Q: What does r²SCAN give for V6W3Ru (P2_1/m, #11)?
A: The distance to the convex hull is 20 meV/atom, the cohesive energy E_c is 6.00 eV/atom, the electronic DOS g(E_F) is 0.60 per eV per atom, the unenhanced Sommerfeld coefficient γ is 14.1 mJ/(mol K²), the crystal density is 11.4 g/cm3 and the E_form (SOC) is -0.167 eV/atom.

Q: What does r²SCAN give for Cs3GdSb2O6 (P-3m1)?
A: The C_V at 50 K is 96 J/(mol K), the C_V at 100 K is 170 J/(mol K), the C_V at 200 K is 233 J/(mol K), the C_V at 298 K is 259 J/(mol K), the C_V at 600 K is 287 J/(mol K) and the C_V at 1000 K is 294 J/(mol K).

Task: estimate the r²SCAN result for GdY2Cu3In3 (Amm2, #38).
Answer: distance to the convex hull 0.0 meV/atom, cohesive energy E_c 3.94 eV/atom, electronic DOS g(E_F) 0.40 per eV per atom, unenhanced Sommerfeld coefficient γ 8.46 mJ/(mol K²) and crystal density 7.62 g/cm3

Task: estimate the r²SCAN result for zirconium digermanide (ZrGe2) (Cmcm, #63).
Answer: mass-specific heat capacity at 300 K 0.305 kJ/(kg K) and electronic contribution to the heat capacity 0.6 J/(mol K)

Q: What does r²SCAN give for Sr2MgIn3Sn4 (P-4m2)?
A: The distance to the convex hull is 85 meV/atom, the cohesive energy E_c is 2.89 eV/atom, the electronic DOS g(E_F) is 0.28 per eV per atom, the unenhanced Sommerfeld coefficient γ is 6.5 mJ/(mol K²), the crystal density is 5.59 g/cm3 and the E_form (SOC) is -0.340 eV/atom.

Q: What does PBEsol+DMFT give for Ti4SnC2Se (P-6m2, #187) (at p = 20 GPa)?
A: The linear specific heat coefficient γ is 7.680 mJ/(mol K²).

Q: What does r²SCAN give for NbV6W (Amm2, #38)?
A: The distance to the convex hull is 66 meV/atom, the cohesive energy E_c is 5.30 eV/atom, the electronic DOS g(E_F) is 1.27 per eV per atom, the unenhanced Sommerfeld coefficient γ is 24.00 mJ/(mol K²), the crystal density is 8.46 g/cm3 and the E_form (SOC) is 0.008 eV/atom.

Task: estimate the r²SCAN result for CaYAg2 (P4/mmm, #123).
Answer: distance to the convex hull 22 meV/atom, cohesive energy E_c 3.28 eV/atom, electronic DOS g(E_F) 0.71 per eV per atom, unenhanced Sommerfeld coefficient γ 6.72 mJ/(mol K²) and crystal density 5.93 g/cm3

Q: What does r²SCAN give for Mo3Rh4 (Immm, #71)?
A: The distance to the convex hull is 44 meV/atom, the cohesive energy E_c is 5.70 eV/atom, the electronic DOS g(E_F) is 0.77 per eV per atom, the unenhanced Sommerfeld coefficient γ is 12.74 mJ/(mol K²) and the crystal density is 11.52 g/cm3.

Task: estimate the r²SCAN result for Mg2CuIn (Amm2, #38).
Answer: distance to the convex hull 79 meV/atom, cohesive energy E_c 2.48 eV/atom, electronic DOS g(E_F) 0.30 per eV per atom, unenhanced Sommerfeld coefficient γ 2.84 mJ/(mol K²) and crystal density 4.88 g/cm3

Q: What does r²SCAN give for BaLa2Ag (P4mm, #99)?
A: The distance to the convex hull is 52 meV/atom, the cohesive energy E_c is 3.28 eV/atom, the electronic DOS g(E_F) is 0.86 per eV per atom, the unenhanced Sommerfeld coefficient γ is 8.08 mJ/(mol K²) and the crystal density is 5.74 g/cm3.

Task: estimate the r²SCAN, harmonic, at constant volume result for dihafnium nitride (Hf2N) (P4_2/mnm, #136).
Answer: isochoric heat capacity at 298 K from r2SCAN harmonic lattice dynamics 63.6 J/(mol K)

Q: What does r²SCAN give for BaMgTe2O7 (Ama2)?
A: The C_V at 50 K is 40 J/(mol K), the C_V at 100 K is 91 J/(mol K), the C_V at 200 K is 167 J/(mol K), the C_V at 298 K is 209 J/(mol K), the C_V at 600 K is 254 J/(mol K) and the C_V at 1000 K is 266 J/(mol K).

Task: estimate the PBEsol+DMFT result for L12 VRh3 (uniaxially strained by +1.5% along [111]).
Answer: linear specific heat coefficient γ 6.604 mJ/(mol K²)

Task: estimate the r²SCAN+rVV10 result for Sn2SeS (R3m).
Answer: distance to the convex hull 107 meV/atom, cohesive energy E_c 3.57 eV/atom, electronic DOS g(E_F) 0.03 per eV per atom, unenhanced Sommerfeld coefficient γ 0.32 mJ/(mol K²), crystal density 5.19 g/cm3 and E_form (SOC) -0.384 eV/atom

Task: estimate the r²SCAN result for Na6ZnSn2 (C2/m, #12).
Answer: C_V at 50 K 108.0 J/(mol K), C_V at 100 K 176.4 J/(mol K), C_V at 200 K 210.6 J/(mol K), C_V at 298 K 217.8 J/(mol K), C_V at 600 K 223.2 J/(mol K) and C_V at 1000 K 224.1 J/(mol K)